DFT results

formula; space group; system; functional; result
palmierite-type barium orthophosphate; -; Eu-on-Ba substitution (Eu_Ba), Wyck. 3a, frac. coords. 0 0 0; r²SCAN with HSE06 band edges; "(0/+) level relative to the valence band maximum 2.51 eV; (0/+) level's depth below the conduction band minimum 4.49 eV"
TaCoRuRh; Pmmm; -; r²SCAN; "total DOS at the Fermi energy calculated with SOC 0.71 per eV per atom; cohesive energy including spin-orbit coupling 6.20 eV atom⁻¹"
Rb2Li3GaS4; Ibam; -; r²SCAN shifted to the HSE06 gap; "optical absorption edge at 1 μm⁻¹ (direct transitions only) 4.41 eV; theoretical absorption edge offset above Eg 0.16 eV; optical absorption edge at 10 μm⁻¹ (direct transitions only) 4.73 eV; absorption coefficient at 589 nm from direct transitions 0.00 per μm; maximum theoretical PV efficiency for a 0.5-micrometer-thick absorber (direct absorption only) 0.0 %"
EuGa2(SeO3)4; P2/m; -; r²SCAN shifted to the HSE06 gap; "long-wavelength refractive index 1.88; electronic dielectric constant 3.54; real part of the complex refractive index at 589 nm 1.97; long-wavelength birefringence 0.055; birefringence Δn at 589 nm 0.083; optical absorption edge at 1 μm⁻¹ (direct transitions only) 2.31 eV"